Formula  Space group  Theory  Result
CuInF<sub>6</sub>  C2/m, no. 12  r2SCAN+rVV10  zz component of the Cu electric-field-gradient tensor in its principal axis system -0.85 ×10²¹ V/m²; asymmetry parameter of the electric field gradient at Cu 0.39; magnitude of C<sub>Q</sub>(Cu) 4.50 MHz; highest Cu NQR frequency 2.31 MHz; zz component of the In electric-field-gradient tensor in its principal axis system 8.97 ×10²¹ V/m²; asymmetry parameter of the electric field gradient at In 0.84
AgAu<sub>2</sub>  Cmcm, no. 63  r²SCAN  zz component of the Ag electric-field-gradient tensor in its principal axis system -1.24 ×10²¹ V/m²; asymmetry parameter of the electric field gradient at Ag 0.28
Na<sub>2</sub>CaZnAs<sub>2</sub>  Pmc2<sub>1</sub>, no. 26  r²SCAN  zz component of the Ca electric-field-gradient tensor in its principal axis system 1.27 ×10²¹ V/m²; asymmetry parameter of the electric field gradient at Ca 0.26; magnitude of C<sub>Q</sub>(Ca) 1.26 MHz; highest Ca NQR frequency 0.267 MHz; zz component of the Zn electric-field-gradient tensor in its principal axis system -3.09 ×10²¹ V/m²; asymmetry parameter of the electric field gradient at Zn 0.85
NbRh  Pmma, no. 51  r²SCAN  zz component of the Nb electric-field-gradient tensor in its principal axis system 0.70 ×10²¹ V/m²; asymmetry parameter of the electric field gradient at Nb 0.90; magnitude of C<sub>Q</sub>(Nb) 5.38 MHz; highest Nb NQR frequency 0.835 MHz; zz component of the Rh electric-field-gradient tensor in its principal axis system -3.32 ×10²¹ V/m²; asymmetry parameter of the electric field gradient at Rh 0.78
LiTbCu<sub>2</sub>P<sub>2</sub>  P-3m1, no. 164  r²SCAN  zz component of the Li electric-field-gradient tensor in its principal axis system 0.02 ×10²¹ V/m²; zz component of the Cu electric-field-gradient tensor in its principal axis system 3.67 ×10²¹ V/m²; asymmetry parameter of the electric field gradient at Cu 0.00; magnitude of C<sub>Q</sub>(Cu) 19.5 MHz; highest Cu NQR frequency 9.76 MHz; zz component of the P electric-field-gradient tensor in its principal axis system -0.16 ×10²¹ V/m²
LuCuSb<sub>2</sub>  P4/nmm, no. 129  r²SCAN  zz component of the Lu electric-field-gradient tensor in its principal axis system 0.97 ×10²¹ V/m²; asymmetry parameter of the electric field gradient at Lu 0.00; magnitude of C<sub>Q</sub>(Lu) 81.8 MHz; highest Lu NQR frequency 17.5 MHz; zz component of the Cu electric-field-gradient tensor in its principal axis system 0.15 ×10²¹ V/m²; asymmetry parameter of the electric field gradient at Cu 0.00
Li<sub>5</sub>SbS<sub>4</sub>Cl<sub>2</sub>  Amm2, no. 38  r²SCAN  zz component of the Sb electric-field-gradient tensor in its principal axis system -0.67 ×10²¹ V/m²; asymmetry parameter of the electric field gradient at Sb 0.94; magnitude of C<sub>Q</sub>(Sb) 8.80 MHz; highest Sb NQR frequency 2.35 MHz; zz component of the Cl electric-field-gradient tensor in its principal axis system 1.38 ×10²¹ V/m²; asymmetry parameter of the electric field gradient at Cl 0.72
Ra<sub>2</sub>Cu<sub>2</sub>AmNbO<sub>8</sub>  P4/mmm, no. 123  r2SCAN+U  zz component of the Ra electric-field-gradient tensor in its principal axis system 8.00 ×10²¹ V/m²; asymmetry parameter of the electric field gradient at Ra 0.01; zz component of the Cu electric-field-gradient tensor in its principal axis system -8.31 ×10²¹ V/m²; asymmetry parameter of the electric field gradient at Cu 0.02; magnitude of C<sub>Q</sub>(Cu) 44.2 MHz; highest Cu NQR frequency 22.1 MHz
Ca<sub>4</sub>Al<sub>6</sub>WO<sub>16</sub>  I-4, no. 82  r²SCAN  zz component of the Ca electric-field-gradient tensor in its principal axis system 3.77 ×10²¹ V/m²; asymmetry parameter of the electric field gradient at Ca 0.57; magnitude of C<sub>Q</sub>(Ca) 3.72 MHz; highest Ca NQR frequency 0.771 MHz; zz component of the W electric-field-gradient tensor in its principal axis system -3.43 ×10²¹ V/m²; asymmetry parameter of the electric field gradient at W 0.00
CsAgWS<sub>4</sub>  P2<sub>1</sub>/m, no. 11  r2SCAN+rVV10  zz component of the W electric-field-gradient tensor in its principal axis system 8.39 ×10²¹ V/m²; asymmetry parameter of the electric field gradient at W 0.05
Ba3CrN4  Pbca  r²SCAN  zz component of the Cr electric-field-gradient tensor in its principal axis system -1.12 ×10²¹ V/m²; asymmetry parameter of the electric field gradient at Cr 0.68; magnitude of C<sub>Q</sub>(Cr) 4.07 MHz; highest Cr NQR frequency 2.19 MHz
CaMg<sub>9</sub>Au<sub>2</sub>  I4<sub>1</sub>/amd, no. 141  r²SCAN  zz component of the Ca electric-field-gradient tensor in its principal axis system -0.50 ×10²¹ V/m²; asymmetry parameter of the electric field gradient at Ca 0.00; magnitude of C<sub>Q</sub>(Ca) 0.492 MHz; highest Ca NQR frequency 0.105 MHz
AgIn5Ga  C2/c  r²SCAN  zz component of the Ag electric-field-gradient tensor in its principal axis system 1.23 ×10²¹ V/m²; asymmetry parameter of the electric field gradient at Ag 0.56; zz component of the Ga electric-field-gradient tensor in its principal axis system 6.76 ×10²¹ V/m²; asymmetry parameter of the electric field gradient at Ga 0.38; magnitude of C<sub>Q</sub>(Ga) 28.0 MHz; highest Ga NQR frequency 14.3 MHz
Mg<sub>4</sub>SnBi  C2/m, no. 12  r²SCAN  zz component of the Bi electric-field-gradient tensor in its principal axis system 21.0 ×10²¹ V/m²; asymmetry parameter of the electric field gradient at Bi 0.31; magnitude of C<sub>Q</sub>(Bi) 215 MHz; highest Bi NQR frequency 35.5 MHz
Mg<sub>2</sub>Al<sub>7</sub>  P-31m, no. 162  r²SCAN  zz component of the Mg electric-field-gradient tensor in its principal axis system 0.04 ×10²¹ V/m²; asymmetry parameter of the electric field gradient at Mg 0.00; magnitude of C<sub>Q</sub>(Mg) 0.208 MHz; highest Mg NQR frequency 0.062 MHz
Ni<sub>3</sub>Zn<sub>2</sub>Ge  Cmmm, no. 65  r²SCAN  zz component of the Zn electric-field-gradient tensor in its principal axis system 1.10 ×10²¹ V/m²; asymmetry parameter of the electric field gradient at Zn 0.69; magnitude of C<sub>Q</sub>(Zn) 3.25 MHz; highest Zn NQR frequency 0.905 MHz; zz component of the Ge electric-field-gradient tensor in its principal axis system -3.89 ×10²¹ V/m²; asymmetry parameter of the electric field gradient at Ge 0.51
HfMoAg  P4/nmm  r²SCAN  zz component of the Hf electric-field-gradient tensor in its principal axis system 11.3 ×10²¹ V/m²; asymmetry parameter of the electric field gradient at Hf 0.00; magnitude of C<sub>Q</sub>(Hf) 920 MHz; highest Hf NQR frequency 197 MHz; zz component of the Mo electric-field-gradient tensor in its principal axis system 0.84 ×10²¹ V/m²; asymmetry parameter of the electric field gradient at Mo 0.00
Na2Tl2P2Se6  C2/m  r2SCAN+rVV10  zz component of the P electric-field-gradient tensor in its principal axis system -0.147 ×10²¹ V/m²; asymmetry parameter of the electric field gradient at P 0.56
K2NaBiBr6  P21/c  r2SCAN+rVV10  zz component of the K electric-field-gradient tensor in its principal axis system -0.73 ×10²¹ V/m²; asymmetry parameter of the electric field gradient at K 0.56; magnitude of C<sub>Q</sub>(K) 1.06 MHz; highest K NQR frequency 0.559 MHz; zz component of the Na electric-field-gradient tensor in its principal axis system 0.194 ×10²¹ V/m²; asymmetry parameter of the electric field gradient at Na 0.66
FePt<sub>6</sub>In  P4/mmm, no. 123  r²SCAN  zz component of the Fe electric-field-gradient tensor in its principal axis system 0.56 ×10²¹ V/m²; zz component of the In electric-field-gradient tensor in its principal axis system 1.91 ×10²¹ V/m²; asymmetry parameter of the electric field gradient at In 0.13; magnitude of C<sub>Q</sub>(In) 35.7 MHz; highest In NQR frequency 5.95 MHz
K<sub>2</sub>NaInAs<sub>2</sub>  Ibam, no. 72  r2SCAN+rVV10  zz component of the K electric-field-gradient tensor in its principal axis system -1.13 ×10²¹ V/m²; asymmetry parameter of the electric field gradient at K 0.14; magnitude of C<sub>Q</sub>(K) 1.64 MHz; highest K NQR frequency 0.824 MHz; zz component of the Na electric-field-gradient tensor in its principal axis system 0.71 ×10²¹ V/m²; asymmetry parameter of the electric field gradient at Na 0.14
Mn2WGe  I4/mmm  r²SCAN  zz component of the Mn electric-field-gradient tensor in its principal axis system -0.32 ×10²¹ V/m²; asymmetry parameter of the electric field gradient at Mn 0.00; magnitude of C<sub>Q</sub>(Mn) 2.55 MHz; highest Mn NQR frequency 0.765 MHz; zz component of the W electric-field-gradient tensor in its principal axis system -27.5 ×10²¹ V/m²; asymmetry parameter of the electric field gradient at W 0.00
MgHfRh2Ga2  P-3m1, #164  r²SCAN  zz component of the Mg electric-field-gradient tensor in its principal axis system -0.60 ×10²¹ V/m²; asymmetry parameter of the electric field gradient at Mg 0.00; magnitude of C<sub>Q</sub>(Mg) 2.87 MHz; highest Mg NQR frequency 0.862 MHz; zz component of the Hf electric-field-gradient tensor in its principal axis system -7.04 ×10²¹ V/m²; asymmetry parameter of the electric field gradient at Hf 0.00
niobium oxide phosphate  Pnma, no. 62  r²SCAN  zz component of the Nb electric-field-gradient tensor in its principal axis system -8.75 ×10²¹ V/m²; asymmetry parameter of the electric field gradient at Nb 0.13; magnitude of C<sub>Q</sub>(Nb) 67.7 MHz; highest Nb NQR frequency 11.3 MHz; zz component of the P electric-field-gradient tensor in its principal axis system 1.05 ×10²¹ V/m²; asymmetry parameter of the electric field gradient at P 0.76